Simulation summary

At the r2SCAN+rVV10 level, GaZnAgTe3 [Cm] shows a net magnetic moment of 0.00 μB per formula unit.

According to r²SCAN, Co2SiO4 [I-42d] has a total magnetic moment of 0.00 μB per formula unit.

According to r2SCAN+U, Fe3CaSi4O12 [C2] has a net moment of 0.00 μB/formula unit.

According to r²SCAN, Bi2PdNi [P-3m1] has a total spin moment per formula unit of 0.00 μB.

According to r2SCAN+rVV10, AlAuS2 [P6_3/mmc] has a magnetic moment of 0.00 μB/formula unit.

According to r²SCAN, Sr3Li2GeSe2 [P-3m1] has a magnetic moment per formula unit of 0.00 μB.

According to r²SCAN, Ta2HfC3 [Immm] has a total spin moment of 0.00 μB per formula unit.

At the r²SCAN level, ZnPbF4 [I4_1/a] shows a magnetic moment per formula unit of 0.00 μB.

According to r²SCAN, AlInRb2H4 [Pmma] has a magnetic moment of 0.00 μB/formula unit.

According to r2SCAN+rVV10, Si9C9F [P-3m1] has a magnetic moment of 0.00 μB/formula unit.

According to PBEsol, Zr2NiAl3 [R-3m] has a total magnetic moment per formula unit of 0.00 μB.

According to r2SCAN+rVV10, Cd4MgCl10 [R-3m] has a total magnetic moment of 0.00 μB per formula unit.

According to r²SCAN, WSc2O6 [P4_2/mnm] has a net moment per formula unit of 0.00 μB.

According to r²SCAN, Ta2TbSmNd4N8 [C2/m] (remark: 4f moments left out) has a magnetic moment of 0.00 μB/formula unit.

At the PBEsol level, Al2Cu3Co3 [Amm2] (remark: doubtful; another spin order may be lower) shows a magnetic moment per formula unit of 2.30 μB.

According to r2SCAN+U, FeK2Br4 [P-1] (remark: the magnetic order is undecided) has a magnetic moment of 0.00 μB/formula unit.

According to r²SCAN, YIn2(PO4)3 [Imma] has a total spin moment per formula unit of 0.00 μB.

At the PBE level, NaLiFe4O6 [P-3m1] (remark: another spin order may be lower) shows a magnetic moment of 18.0 μB/formula unit.

According to r²SCAN, Mn4TlS8 [R-3m] (remark: the magnetic order is undecided) has a net magnetic moment of 13.0 μB per formula unit.

According to r2SCAN+rVV10, In2Y2Se5 [P-3m1] has a magnetic moment per formula unit of 0.00 μB.

According to vdW-DF3-opt2, PrNi5 [P6/mmm] (remark: 4f moments left out) has a total spin moment of 1.38 μB/formula unit.

According to PBE, LaF3 [Fm-3m] has a magnetic moment of 0.00 μB per formula unit.

According to r²SCAN, KAsTeO6 [Imma] has a magnetic moment of 0.00 μB per formula unit.

According to r²SCAN, Ni4MgP3 [P4/mmm] has a net magnetic moment of 0.00 μB per formula unit.